Simulation summary

Q: What does DD-RSH-CAM give for an O vacancy in OI-HfO2 (Wyckoff 8c, x = 0.0, y = 0.02, z = 0.74) (remark: further charges may be stable)?
A: The (2+/+) charge transition level above the VBM is 4.57 eV, the (2+/+) charge transition level below the CBM is 2.42 eV, the (+/0) charge transition level above the VBM is 4.63 eV, the (+/0) charge transition level below the CBM is 2.36 eV, the (0/-) charge transition level above the VBM is 6.17 eV and the (0/-) charge transition level below the CBM is 0.82 eV.